First-principles data

r²SCAN+U gives Mg4Mn5Te3O18 in C2/c, monoclinic a calculated minimum vertical gap between the valence and conduction bands of 1.69 eV and a calculated band gap in the presence of spin-orbit coupling of 1.70 eV.

DD-RSH-CAM with spin-orbit coupling gives OsSb2 in Pnnm, orthorhombic (single point on the r2SCAN geometry) a calculated minimum vertical gap between the valence and conduction bands of 1.24 eV.

HSE gives BaAu2P4 in Fddd, orthorhombic a calculated minimum vertical gap between the valence and conduction bands of 1.09 eV.

HSE gives KHgCl3 in C2/m, monoclinic a calculated minimum vertical gap between the valence and conduction bands of 3.96 eV, a calculated band gap in the presence of spin-orbit coupling of 3.94 eV and a calculated direct gap E_g,dir with spin-orbit coupling included of 3.94 eV.

HSE gives AgVF6 in C2/m, monoclinic a calculated minimum vertical gap between the valence and conduction bands of 2.17 eV.

r²SCAN predicts that SrCoMoN3 in P21/c has a calculated minimum vertical gap between the valence and conduction bands of 0.22 eV.

HSE predicts that Mg(CH2N5)2·4H2O in P-1, triclinic has a calculated minimum vertical gap between the valence and conduction bands of 5.34 eV and a calculated band gap in the presence of spin-orbit coupling of 5.34 eV.

r²SCAN predicts that Ca2YSbO6 in R-3 has a calculated minimum vertical gap between the valence and conduction bands of 5.14 eV and a calculated band gap in the presence of spin-orbit coupling of 4.79 eV.